Simulation summary

Formula & Space group & Theory & Modulus of rigidity [GPa] & Young modulus [GPa] & Poisson coefficient & Calculated density [g/cm³] & Bulk modulus [GPa] & Universal anisotropy index A^U \\
\hline
SrMnSbF & P4/nmm & DFT-r2SCAN & 28.8 & 72.4 & 0.26 & 5.32 & 49.3 & 0.45 \\
BaCa₆O(AsO₄)₄ & R-3m & DFT-r2SCAN & 39.2 & 103 & 0.31 & 4.00 & 90.6 & 0.30 \\